Compound	Symmetry	Theory	Result
Hf-Ti-Rh compound Hf₄TiRh₅	P4/mmm	r²SCAN	DOS(EF) (with SOC) 0.88 per eV per atom; cohesive energy including spin-orbit coupling 6.36 eV atom⁻¹
Ca2TiPt3Si4	P-4m2	r²SCAN	DOS(EF) (with SOC) 0.39 per eV per atom; cohesive energy including spin-orbit coupling 5.22 eV atom⁻¹
Sr3Pt4Sn4	I-43m	r²SCAN	DOS(EF) (with SOC) 0.54 per eV per atom
Hf-Ta-Ir compound HfTaIr₆	P4/mmm	r²SCAN	DOS(EF) (with SOC) 0.47 per eV per atom; cohesive energy including spin-orbit coupling 7.29 eV atom⁻¹